Computed values

PAuF6 [Fm-3m]; DFT (r2SCAN); unit cell volume (Z = 4) 558.6 Å³; volume per atom 17.46 Å³
Bi2Ba3Te2S4 [R-3m]; r2SCAN+rVV10; unit cell volume (hexagonal axes, 33 atoms) 1066 Å³; volume per atom 32.29 Å³
wurtzite-stannite HgAg2GeS4; DFT (r2SCAN); unit cell volume 370.0 Å³; number of formula units Z 2; volume per atom 23.12 Å³
ZnAu2GeSe4 [I-42m]; DFT-PBEsol; unit cell volume 387.0 Å³; number of atoms in the cell 16; volume per atom 24.19 Å³
Cr2O5P [C2/c]; r2SCAN+U; unit cell volume (32 atoms) 358.1 Å³
Magnéli phase Ti7O13; r2SCAN+U; unit cell volume 426.0 Å³; number of formula units Z 2
NiCaSb [P4/nmm]; r2SCAN+rVV10; unit cell volume 129.4 Å³; number of atoms in the cell 6
PtMoTa2 [P4/mmm]; r2SCAN+SOC; unit cell volume (4 atoms) 66.50 Å³
RbCsBr6 [I422]; DFT (r2SCAN); unit cell volume 637.1 Å³; number of formula units Z 2; volume per atom 39.82 Å³
Al2CdZn3P2N8 [P1]; HISS; unit cell volume 170.2 Å³; number of formula units Z 1
MnNiSe2 [P-4m2]; SCAN+rVV10 (remark: doubtful: it relaxed to a cell whose proportions differ from the given one's by over 8%); unit cell volume 81.86 Å³; number of formula units Z 1; volume per atom 20.47 Å³
MoLi2Te4 [I-42m]; rev-vdW-DF2; unit cell volume 448.8 Å³; number of formula units Z 2; volume per atom 32.06 Å³
NiSrBaF6 [P3m1]; DFT (r2SCAN); unit cell volume 121.4 Å³; number of atoms in the cell 9
NiPt2V [F222]; DFT (r2SCAN); unit cell volume 215.4 Å³; number of atoms in the cell 16; volume per atom 13.47 Å³
BaGeSi [P2_13]; SevenNet-0 (machine-learned potential); unit cell volume (Z = 4) 331.6 Å³; volume per atom 27.63 Å³
Cd2Pt2Mg3 [R-3m]; DFT (r2SCAN); unit cell volume (hexagonal axes) 399.6 Å³; number of atoms in the cell 21
In3Ga2P5 [Cm]; GFN1-xTB (tight binding); unit cell volume (20 atoms) 492.2 Å³
HfGeTe [P4/nmm]; DFT (r2SCAN); unit cell volume (Z = 2) 142.5 Å³
Sb4SeS5 [Cm]; PET-OMAD-S+D3(BJ) (machine-learned potential); unit cell volume 455.1 Å³; number of formula units Z 2
Ag2PbC2O6 [P-3]; rev-vdW-DF2; unit cell volume (11 atoms) 160.4 Å³; volume per atom 14.58 Å³
cubic inverse perovskite Ca3SiO; DFT-PBEsol; unit cell volume (Z = 1) 101.0 Å³
HgY2O4 [C2/m]; DFT (r2SCAN); unit cell volume 415.2 Å³; number of atoms in the cell 28
Ag2Cs4Te3 [Cmcm]; DFT (r2SCAN); unit cell volume 1869 Å³; number of atoms in the cell 36
rubidium germanium iodide [Pm-3m]; r2SCAN+rVV10; unit cell volume 200.0 Å³; number of atoms in the cell 5
Ru5Ge [P-3m1]; DFT (LDA); unit cell volume 80.83 Å³; number of formula units Z 1
Sn2Pt3Mg3Sr [Cmcm]; DFT-PBE; unit cell volume (Z = 4) 824.8 Å³
yttrium oxybromide [Pmmn]; DFT (r2SCAN); unit cell volume 148.0 Å³; number of atoms in the cell 6; volume per atom 24.67 Å³
YSr2SbO6 [C2/m]; optB88-vdW; unit cell volume 290.4 Å³; number of atoms in the cell 20
PtMgO2 [R-3m]; DFT-PBE; unit cell volume (hexagonal axes) 139.8 Å³; number of formula units Z 3
Sc4B [R-3m]; DFT (r2SCAN); unit cell volume (hexagonal axes) 614.1 Å³; number of formula units Z 6
ZrNb2PdSi4 [Pm]; PET-OMAD-S (machine-learned potential); unit cell volume 123.7 Å³; number of atoms in the cell 8
ordered ZrSi1.5Ge2.5 [I-4m2]; DFT (r2SCAN); unit cell volume 486.7 Å³; number of atoms in the cell 20